Task: estimate the r²SCAN result for SrCoRuSi2 [I-4m2].
Answer: NN Co–Si separation 2.31 Å, NN Ru–Si separation 2.31 Å and NN Sr–Si separation 3.27 Å

Q: What does r²SCAN give for Ra2Cu2CmNbO8 [P4/mmm, #123]?
A: The NN Nb–O separation is 1.97 Å, the NN Cu–O separation is 1.99 Å, the minimum Cm–O interatomic distance is 2.49 Å and the NN Ra–O separation is 2.85 Å.

Q: What does r2SCAN+rVV10 give for In2SnI2Br2 [C2/m, #12]?
A: The NN Sn–Br separation is 2.98 Å, the NN Sn–I separation is 3.15 Å and the NN In–I separation is 3.27 Å.

Q: What does r2SCAN+rVV10 give for C11H17CdCl2N3 [P-1]?
A: The NN H–C separation is 1.08 Å, the NN N–C separation is 1.27 Å, the NN N–Cd separation is 2.34 Å and the NN Cd–Cl separation is 2.49 Å.

Q: What does r²SCAN give for Gd2MgTl [Fm-3m]?
A: The NN Gd–Mg separation is 3.29 Å and the NN Gd–Tl separation is 3.29 Å.

Q: What does r²SCAN give for Ta2Ni3S8 [Pbam]?
A: The NN Ni–S separation is 2.20 Å and the NN Ta–S separation is 2.41 Å.

Q: What does r²SCAN give for LuNiP [P6_3/mmc, #194]?
A: The NN Ni–P separation is 2.21 Å, the NN Lu–Ni separation is 2.85 Å and the NN Lu–P separation is 2.87 Å.

Q: What does r2SCAN+rVV10 give for TlAgReCl6 [P-31c, #163]?
A: The NN Re–Cl separation is 2.36 Å, the NN Ag–Cl separation is 2.74 Å and the NN Tl–Cl separation is 3.11 Å.

Q: What does r²SCAN give for Na2Mn2VSe4 [C2/m, #12]?
A: The NN Mn–Se separation is 2.40 Å, the NN V–Se separation is 2.69 Å and the NN Na–Se separation is 2.99 Å.

Task: estimate the r2SCAN+rVV10 result for caesium auride oxide [P6_3/mmc, #194].
Answer: NN Cs–O separation 2.77 Å and NN Cs–Au separation 3.85 Å

Task: estimate the r²SCAN result for Y3Rh7Ge4 [C2/m, #12].
Answer: NN Rh–Ge separation 2.45 Å, NN Y–Ge separation 2.88 Å and NN Y–Rh separation 2.92 Å

Task: estimate the r²SCAN result for Ba3GeO5 [R3m].
Answer: NN Ge–O separation 1.75 Å and NN Ba–O separation 2.64 Å

Q: What does r²SCAN give for KBr2F11 [I4/mcm]?
A: The NN Br–F separation is 1.75 Å and the NN K–F separation is 2.72 Å.

Task: estimate the r²SCAN result for VAsO4 [P2_1/c, #14].
Answer: NN As–O separation 1.66 Å and NN V–O separation 1.84 Å

Q: What does r²SCAN give for ZrMnFe [Pm, #6]?
A: The NN Mn–Fe separation is 2.45 Å, the shortest Mn–Mn bond length is 2.46 Å, the shortest Fe–Fe bond length is 2.51 Å and the NN Zr–Fe separation is 2.89 Å.

Task: estimate the r2SCAN+U result for CaEu2Cu2O6 [C2/c, #15].
Answer: NN Cu–O separation 1.92 Å, NN Eu–O separation 2.28 Å and NN Ca–O separation 2.32 Å

Task: estimate the r²SCAN result for PrRhIn5 [P4/mmm, #123].
Answer: NN Rh–In separation 2.76 Å, shortest In–In bond length 2.94 Å and NN Pr–In separation 3.30 Å

Q: What does r2SCAN+rVV10 give for Ba2PaBr8 [C2/m]?
A: The NN Pa–Br separation is 2.80 Å and the NN Ba–Br separation is 3.09 Å.

Q: What does r2SCAN+U give for TlPuV2O8 [C2/m, #12]?
A: The NN V–O separation is 1.61 Å, the NN Pu–O separation is 2.12 Å and the NN Tl–O separation is 2.92 Å.

Q: What does r²SCAN give for Y2AgIn2 [Amm2, #38]?
A: The NN Ag–In separation is 2.78 Å, the NN Y–Ag separation is 3.17 Å and the NN Y–In separation is 3.20 Å.

Q: What does r²SCAN give for Mg2ScTi3S8 [R-3m, #166]?
A: The NN Mg–S separation is 2.42 Å, the NN Ti–S separation is 2.50 Å and the NN Sc–S separation is 2.57 Å.

Task: estimate the r2SCAN+U result for Na2ThPuF8 [I-4m2, #119].
Answer: NN Th–F separation 2.35 Å, NN Na–F separation 2.46 Å and NN Pu–F separation 2.50 Å

Q: What does r²SCAN give for La2CuGa [Fm-3m, #225]?
A: The NN La–Cu separation is 3.23 Å and the NN La–Ga separation is 3.23 Å.

Q: What does r²SCAN give for SrYS2 [P4/mmm, #123]?
A: The NN Sr–S separation is 2.88 Å and the NN Y–S separation is 2.88 Å.

Q: What does r²SCAN give for Bi4O3(BO3)2 [P21/c]?
A: The NN B–O separation is 1.37 Å and the NN Bi–O separation is 2.14 Å.

Q: What does r²SCAN give for Sr2Au4InSn3 [P-4m2]?
A: The NN Au–Sn separation is 2.68 Å, the NN Au–In separation is 2.80 Å and the NN Sr–Sn separation is 3.55 Å.

Task: estimate the r²SCAN result for CaAcSnN3 [Pmmn, #59].
Answer: NN Sn–N separation 2.06 Å, NN Ca–N separation 2.43 Å and NN Ac–N separation 2.66 Å

Task: estimate the r2SCAN+U result for BaCuFeF7 [C2, #5].
Answer: NN Cu–F separation 1.85 Å, NN Fe–F separation 1.88 Å and NN Ba–F separation 2.68 Å

Q: What does r²SCAN give for Ca2Au6Ge [P-3m1, #164]?
A: The NN Au–Ge separation is 2.61 Å and the NN Ca–Au separation is 3.15 Å.

Q: What does r2SCAN+rVV10 give for Tm5Sb3 [P6_3/mcm, #193]?
A: The NN Tm–Sb separation is 2.99 Å and the shortest Tm–Tm bond length is 3.07 Å.

Task: estimate the r2SCAN+rVV10 result for LiAuThTe3 [Cmcm].
Answer: NN Au–Te separation 2.77 Å, NN Li–Te separation 3.02 Å and NN Th–Te separation 3.15 Å

Task: estimate the r²SCAN result for Y2RuZn2 [C2/m].
Answer: NN Ru–Zn separation 2.53 Å, shortest Zn–Zn bond length 2.57 Å and NN Y–Ru separation 2.86 Å